Simulation summary

Compound & Symmetry & Theory & Result \\
\hline
orthorhombic NiLu & Pnma, orthorhombic & r²SCAN & E_above_hull 0.0 meV per atom; cohesive energy 4.94 eV/atom; electronic DOS g(EF) 0.58 per eV per atom; unrenormalised electronic heat capacity coefficient 2.74 mJ/(mol K²); density ρ 10.53 g/cm^3 \\
ZnNb2Se4 & C2/m & r²SCAN & E_above_hull 102 meV per atom; cohesive energy 4.37 eV/atom; electronic DOS g(EF) 0.35 per eV per atom; unrenormalised electronic heat capacity coefficient 5.81 mJ/(mol K²); density ρ 6.66 g/cm^3 \\
tetragonal FeMgYLa2 & P4/mmm, tetragonal & r²SCAN & E_above_hull 195 meV per atom; cohesive energy 3.54 eV/atom; electronic DOS g(EF) 1.10 per eV per atom; unrenormalised electronic heat capacity coefficient 13.00 mJ/(mol K²); density ρ 5.01 g/cm^3 \\
tetragonal NiCoYB2 & I-4m2, tetragonal & r²SCAN & E_above_hull 50 meV per atom; cohesive energy 5.69 eV/atom; electronic DOS g(EF) 0.42 per eV per atom; unrenormalised electronic heat capacity coefficient 5.00 mJ/(mol K²); density ρ 6.47 g/cm^3 \\
La6N3SeS2 & C2/m & r²SCAN & E_above_hull 17 meV per atom; cohesive energy 5.82 eV/atom; electronic DOS g(EF) 0.41 per eV per atom; unrenormalised electronic heat capacity coefficient 11.6 mJ/(mol K²); density ρ 6.33 g/cm^3 \\
cubic Pd6LuNaO8 & Pm-3, cubic & r²SCAN & E_above_hull 0.0 meV per atom; cohesive energy 4.55 eV/atom; electronic DOS g(EF) 0.14 per eV per atom; unrenormalised electronic heat capacity coefficient 5.4 mJ/(mol K²); density ρ 8.46 g/cm^3 \\
Hf4NiSi & I422 & r²SCAN & E_above_hull 54 meV per atom; cohesive energy 6.30 eV/atom; electronic DOS g(EF) 0.98 per eV per atom; unrenormalised electronic heat capacity coefficient 13.86 mJ/(mol K²); density ρ 12.14 g/cm^3; formation enthalpy with spin-orbit coupling -0.513 eV/atom \\
ScZr4In & Cmmm & r²SCAN & E_above_hull 35 meV per atom; cohesive energy 5.05 eV/atom; electronic DOS g(EF) 0.97 per eV per atom; unrenormalised electronic heat capacity coefficient 13.80 mJ/(mol K²); density ρ 6.31 g/cm^3 \\